When Mo₃Hg (Pm3̄n, #223) is calculated with r2SCAN+rVV10, the formation enthalpy is 0.38 eV per atom.
We ran r2SCAN+U on CsTlPuO₄ (Imma, #74) and found that its net spin moment is 0.00 μ_B/atom.
When MgCuGa (Pnma, #62) is calculated with r²SCAN, the ⟨V_Bader⟩(Mg) is 6.3 Å3, the ⟨V_Bader⟩(Cu) is 20.7 Å3 and the ⟨V_Bader⟩(Ga) is 20.4 Å3.
We ran r²SCAN on the (100) facet of CaAu₂Si₂ (I4/mmm, #139) (10.8 Å thick) and found that its γ_surf is 0.99 J m-2.
We ran HSE on free carriers (electrons) in cuspidine-type La₄Ga₂O₉ and found that its absolute Seebeck coefficient S(T = 300 K) at doping level N = 1e+18 cm⁻³ is -407 μV/K, its absolute Seebeck coefficient S(T = 300 K) at doping level N = 1e+19 cm⁻³ is -216 μV/K and its absolute Seebeck coefficient S(T = 300 K) at doping level N = 1e+20 cm⁻³ is -74 μV/K.
When La₂Pd₂GaAs (P6̄m2, #187) is calculated with r²SCAN, the ρ is 7.652 g/cc, the mean NN distance is 2.766 angstrom, the a-axis length is 4.391 angstrom, the c-axis length is 8.258 angstrom and the ⟨d⟩ from the Ga site to its 3 NNs is 2.535 angstrom.
We ran HSE on Zn4SSeTe2 (Cm) (+1.5% uniaxial strain along [010]) and found that its calculated minimum direct band gap is 1.299 eV, its E_strain is 1.254 meV/atom and its uniaxial stress (tension positive) is 1.054 GPa.
We ran r²SCAN on BeSiP2 (I-42d) and found that its formation enthalpy is -0.46 eV per atom.